Simulation summary

1. AlYN2 [R-3m]: LDA cell volume (hexagonal axes) 132.6 Å³, number of atoms in the cell 12
2. TiCa2GeO6 [P21/m]: r2SCAN cell volume (20 atoms) 215.0 Å³, volume per atom 10.75 Å³
3. Ti4NiGaC2 [P-6m2]: MS1 cell volume 103.2 Å³, number of atoms in the cell 8
4. In3P2As [I-4m2]: vdW-DF2 cell volume (Z = 2) 362.4 Å³, volume per atom 30.20 Å³
5. MoWCr4 [Pmma]: PBEsol cell volume 152.4 Å³, number of formula units Z 2
6. Rh2Ir2ZrY3 [P4mm]: r2SCAN cell volume (Z = 1) 155.8 Å³, volume per atom 19.47 Å³
7. Mo10W4NbTa [P4/mmm]: PET-OMAD-S (machine-learned potential) cell volume 250.5 Å³, number of formula units Z 1
8. Cd2MgS2Te [Imm2]: HSE06 cell volume 331.6 Å³, number of atoms in the cell 12
9. Zn2STe [R3m]: PBEsol cell volume (hexagonal axes) 288.2 Å³, number of formula units Z 3, volume per atom 24.02 Å³
10. WTiB3 [Cmcm]: SevenNet-0 (machine-learned potential) cell volume 190.4 Å³, number of atoms in the cell 20, volume per atom 9.521 Å³
11. Si: RPBE cell volume (8 atoms) 166.2 Å³, volume per atom 20.77 Å³
12. hexagonal InFeO3: r2SCAN+U cell volume 118.2 Å³, number of formula units Z 2, volume per atom 11.82 Å³
13. Cs3RbTe2O6 [P-3m1]: r2SCAN+rVV10 cell volume 297.4 Å³, number of formula units Z 1
14. Ba2GeSe4 [Ama2]: PET-OMAD-S (machine-learned potential) cell volume (28 atoms) 879.1 Å³
15. Ga2Zn2K [P4/nmm]: PBE cell volume (Z = 2) 221.2 Å³, volume per atom 22.12 Å³
16. Hf3N4 [I4/mmm]: r2SCAN cell volume 176.8 Å³, number of formula units Z 2
17. CoNiB2 [Amm2]: HSE06 cell volume 61.17 Å³, number of atoms in the cell 8
18. Ti11Na4O24 [Cmcm]: r2SCAN cell volume (Z = 4) 1884 Å³
19. ScPt6Al [P4/mmm]: r2SCAN cell volume 121.9 Å³, number of formula units Z 1, volume per atom 15.23 Å³
20. NbTa2PN2 [Pm]: MACE-MPA-0 (machine-learned potential) cell volume (6 atoms) 81.19 Å³
21. Co2MgLu3 [P4/mmm]: r2SCAN cell volume (Z = 1) 124.0 Å³
22. NiCoFe2 [P4/mmm]: LDA cell volume 40.48 Å³, number of formula units Z 1
23. Al3PtCa [I4mm]: r2SCAN cell volume 196.0 Å³, number of atoms in the cell 10
24. AlInPd2 [Fm-3m]: LDA cell volume 244.1 Å³, number of formula units Z 4, volume per atom 15.26 Å³
25. Cu2Sr2O5 [Pbam]: r2SCAN cell volume 220.8 Å³, number of formula units Z 2
26. ScNiO3 [C2/m]: r2SCAN+U cell volume (20 atoms) 234.6 Å³, volume per atom 11.73 Å³
27. PdIrRh2 [R-3m]: r2SCAN cell volume (hexagonal axes, Z = 3) 169.6 Å³
28. Sc2In4Te5S3 [Pm]: r2SCAN+D3(BJ) cell volume (14 atoms) 420.9 Å³
29. BiInBa2P [P21/m]: r2SCAN+rVV10 cell volume 373.9 Å³, number of formula units Z 2, volume per atom 37.39 Å³
30. TaSiAs [P4/nmm]: r2SCAN+SOC cell volume 96.49 Å³, number of atoms in the cell 6
31. stannite Cu2HgGeTe4 [I-42m]: HSE06 cell volume (16 atoms) 460.1 Å³
32. Al2AuPd [P-3m1]: TM cell volume (4 atoms) 68.63 Å³